{"compound": "ZnCuCsSe₂", "space_group": "No. 67", "method": "MACE-MPA-0 (machine-learned potential)", "volume of the conventional unit cell [Å³]": 592.6, "number of atoms in the cell": 20}
{"compound": "InAlNbSe5", "space_group": "Pc", "method": "r2SCAN+rVV10", "cell volume (Z = 4) [Å³]": 828.2}